Simulation summary

| Formula | Symmetry | Theory | Result |
|---|---|---|---|
| CsAuF4 | #123 | DFT-r2SCAN | volume of the conventional unit cell (Z = 1) 117.9 Å³ |
| Ni2In5 | #12 | DFT-PBEsol | volume of the unit cell (14 atoms) 280.0 Å³ |
| AgCuCl4 | P2/c | r2SCAN+D4 | conventional cell volume (Z = 2) 274.2 Å³ |
| Ba5Bi2O2 | #12 | DFT (LDA) | unit cell volume (18 atoms) 583.4 Å³; volume per atom 32.41 Å³ |
| HfTiAl6 | #123 | DFT-r2SCAN | unit cell volume 128.9 Å³; number of formula units Z 1 |
| CsMgBiPo3 | #11 | r2SCAN+rVV10 | cell volume 502.2 Å³; number of atoms in the cell 12; volume per atom 41.85 Å³ |
| MnTi2Cl6 | C2/m | r2SCAN+U+rVV10 | volume of the conventional unit cell 412.0 Å³; number of atoms in the cell 18; volume per atom 22.89 Å³ |
| hieratite (K2SiF6) | - | DFT-PBE | unit cell volume (Z = 4) 570.8 Å³ |
| orthorhombic MgSiN2 | Pna21 | r2SCANh | volume of the unit cell (16 atoms) 168.5 Å³ |
| GaAlBP3 | #20 | DFT-PBE | volume of the conventional unit cell (Z = 4) 415.5 Å³ |
| Cu2Ta4O11 | #14 | r2SCAN+U | cell volume 833.7 Å³; number of atoms in the cell 68; volume per atom 12.26 Å³ |
| ZrIn3 | #139 | DFT-r2SCAN | unit cell volume 179.0 Å³; number of atoms in the cell 8; volume per atom 22.38 Å³ |